Computed values

Ta2Ru3Pt2 (C2/m) by r²SCAN => DOS at EF with SOC 0.68 per eV per atom, SOC-corrected cohesive energy 6.68 eV/atom
HgPtAsO6 (P-31c, No. 163) by r²SCAN => DOS at EF with SOC 0.43 per eV per atom
Ba2Sr5Au4 (C2/m, No. 12) by r²SCAN => DOS at EF with SOC 0.60 per eV per atom
ZrWIr6 (P-6m2) by r²SCAN => DOS at EF with SOC 0.40 per eV per atom, SOC-corrected cohesive energy 7.02 eV/atom
KPdPuSe3 (Cmcm, No. 63) by r²SCAN+rVV10 => DOS at EF with SOC 0.56 per eV per atom
Nb3RuPt2 (Pmma) by r²SCAN => DOS at EF with SOC 0.74 per eV per atom, SOC-corrected cohesive energy 6.40 eV/atom
Sr2Au6In (P-3m1, No. 164) by r²SCAN => DOS at EF with SOC 0.34 per eV per atom
Ca2PtGe3 (P6/mmm) by r²SCAN => DOS at EF with SOC 0.24 per eV per atom
La4As2PTe (P2/m, No. 10) by r²SCAN+rVV10 => DOS at EF with SOC 0.27 per eV per atom
Pd2Te3 (R-3c, No. 167) by r²SCAN+rVV10 => DOS at EF with SOC 0.50 per eV per atom
Zr3CoNiIrAl3 (P-6, No. 174) by r²SCAN => DOS at EF with SOC 0.48 per eV per atom, SOC-corrected cohesive energy 5.54 eV/atom
Mn4NiAuN2 (P-6m2) by r²SCAN => DOS at EF with SOC 0.35 per eV per atom
CoIr5 (C2/m, No. 12) by r²SCAN => DOS at EF with SOC 0.91 per eV per atom, SOC-corrected cohesive energy 6.09 eV/atom
Nb2Te3 (C2/m, No. 12) by r²SCAN+rVV10 => DOS at EF with SOC 0.39 per eV per atom
ordered Mg0.5Zn0.5Pt (P4/mmm, No. 123) by r²SCAN => DOS at EF with SOC 0.22 per eV per atom, SOC-corrected cohesive energy 4.11 eV/atom
Sr2BiF2 (I4/mmm, No. 139) by r²SCAN => DOS at EF with SOC 0.14 per eV per atom
MoIr2Pt (Ama2, No. 40) by r²SCAN => DOS at EF with SOC 0.72 per eV per atom
PbPa2F11 (Ibam) by r²SCAN => DOS at EF with SOC 0.58 per eV per atom
HfTi2NiIr2Al3 (Amm2, No. 38) by r²SCAN => DOS at EF with SOC 0.17 per eV per atom, SOC-corrected cohesive energy 5.68 eV/atom
Sr3Pd2Sn9 (Immm, No. 71) by r²SCAN => DOS at EF with SOC 0.42 per eV per atom
Cu3Sn4O12 (Im-3, No. 204) by r²SCAN => DOS at EF with SOC 0.60 per eV per atom
BaRh6SiSb3 (P-6m2, No. 187) by r²SCAN => DOS at EF with SOC 0.36 per eV per atom
Mg4In15Sn (P4/mmm, No. 123) by r²SCAN => DOS at EF with SOC 0.36 per eV per atom
Sc3Pd2Au2 (C2/m, No. 12) by r²SCAN => DOS at EF with SOC 0.66 per eV per atom